First-principles data

## NbTi$_{3}$C$_{4}$ (Cmmm)
PBEsol results
unit cell volume: 163.1 Å³
number of atoms in the cell: 16
volume per atom: 10.19 Å³

## rhombohedral Zn2Co4MnZr (R-3m)
r²SCAN results
unit cell volume (hexagonal axes, 24 atoms): 309.1 Å³

## Na$_{2}$PtS$_{2}$ (Immm)
PET-OMat-S+D3(BJ) (machine-learned potential) results
unit cell volume: 191.1 Å³
number of atoms in the cell: 10

## tetragonal Ir4Mn2YSi2 (I4/mmm)
r²SCAN results
unit cell volume (18 atoms): 277.0 Å³
volume per atom: 15.39 Å³

## CuHgIO$_{6}$ (C2/m)
r²SCAN+rVV10 results
unit cell volume (18 atoms): 261.7 Å³

## PdGa (P2$_{1}$3)
r²SCAN results
unit cell volume (Z = 4): 118.0 Å³

## LaSb$_{2}$O$_{4}$I (P4/mmm)
mBEEF results
unit cell volume (Z = 1): 148.3 Å³

## calcite lutetium borate
PET-OMat-S (machine-learned potential) results
unit cell volume (hexagonal axes, Z = 6): 339.7 Å³

## Zr$_{4}$FeGa (P4/mcc)
r²SCAN results
unit cell volume: 237.4 Å³
number of formula units Z: 2

## V2CIn (P63/mmc)
HSE06 results
unit cell volume: 104.0 Å³
number of atoms in the cell: 8

## HfZr$_{2}$GeO$_{8}$ (Cm)
PBEsol results
unit cell volume (24 atoms): 317.3 Å³
volume per atom: 13.22 Å³

## t-zirconia
rigid-ion Morse (force field) results
remark: doubtful
unit cell volume (6 atoms): 66.04 Å³

## Mg$_{3}$CdGe$_{2}$Si$_{2}$N$_{8}$ (P1)
PET-OMat-S (machine-learned potential) results
unit cell volume (16 atoms): 189.0 Å³

## Li$_{4}$UO$_{5}$ (I4/m)
r²SCAN results
unit cell volume (20 atoms): 198.7 Å³

## Sc$_{5}$Co$_{4}$Ga (P4/mmm)
r²SCAN results
unit cell volume (Z = 1): 163.0 Å³

## Gd3FeIn (Pm-3m)
r²SCAN results
remark: doubtful
unit cell volume: 139.1 Å³
number of atoms in the cell: 5
volume per atom: 27.82 Å³

## ZrP (Fm-3m)
r²SCAN results
unit cell volume: 148.2 Å³
number of atoms in the cell: 8

## KRbInCuCl$_{6}$ (F-43m)
PET-OMat-S (machine-learned potential) results
unit cell volume (40 atoms): 1059 Å³

## In$_{4}$GaPAs$_{4}$ (I-4m2)
PBEsol results
unit cell volume: 530.3 Å³
number of formula units Z: 2

## LiScRhSb (F-43m)
PBEsol results
unit cell volume: 257.1 Å³
number of formula units Z: 4
volume per atom: 16.07 Å³

## C$_{14}$H$_{14}$Cl$_{2}$ZnN$_{2}$O (P-1)
rVV10 results
unit cell volume: 719.6 Å³
number of formula units Z: 2

## scandium monotelluride (P-6m2)
rSCAN results
unit cell volume (Z = 1): 51.01 Å³

## PdNi$_{3}$Ge$_{2}$Si$_{2}$ (Pm)
CHGNet 0.3.0 (machine-learned potential) results
unit cell volume: 109.3 Å³
number of formula units Z: 1

## RuCo$_{4}$Ni$_{3}$ (Pmmm)
MACE-MPA-0 (machine-learned potential) results
unit cell volume: 91.18 Å³
number of formula units Z: 1
volume per atom: 11.40 Å³

## chalcopyrite BeSnAs$_{2}$
HSE06 results
unit cell volume (Z = 4): 353.4 Å³

## Na$_{3}$AgAu$_{2}$C$_{6}$ (C2/m)
r²SCAN results
unit cell volume: 435.2 Å³
number of atoms in the cell: 24

## GaGeSi$_{6}$ (R3)
r²SCAN results
unit cell volume (hexagonal axes): 452.9 Å³
number of formula units Z: 3
volume per atom: 18.87 Å³

## V$_{3}$Ru$_{2}$Ir (C2/m)
HSE06 results
unit cell volume: 160.6 Å³
number of formula units Z: 2

## NiAg$_{8}$ (I4/mmm)
EAM (force field) results
unit cell volume (18 atoms): 297.9 Å³

## V$_{6}$InSi (Pm-3)
r²SCAN results
unit cell volume: 112.6 Å³
number of formula units Z: 1
volume per atom: 14.08 Å³

## AsSeI (P2$_{1}$/c)
r²SCAN+rVV10 results
unit cell volume: 360.6 Å³
number of formula units Z: 4

## zirconium germanate (P2$_{1}$/c)
MACE-MPA-0 (machine-learned potential) results
unit cell volume: 137.2 Å³
number of formula units Z: 2